## trigonal HgInTeI [P3m1]
rVV10 results
energy of formation: -0.4 eV per atom

## cubic Nb<sub>6</sub>GaGe [Pm-3]
anisotropic Eliashberg theory in r²SCAN results
superconducting temperature by anisotropic Eliashberg theory in r2SCAN: 29.6 K